Compound & Space group & System & Theory & Intrinsic (phonon-limited) resistivity ρ_e-ph at T = 300 K (r²SCAN plus SOC correction, if any) [μΩ-cm] & Electron mean free path λ at 300 K (r2SCAN, with any SOC correction) [nm] \\
\hline
CaLaGa₄ & P6/mmm & spin-orbit: if heavy & phonons alone in r2SCAN, at 300 K & 51.82 & 6.3 \\
Mg₂InB₂ & P6̄m2 & spin-orbit: if heavy & phonons alone in r2SCAN, at 300 K & 8.58 & 22.2 \\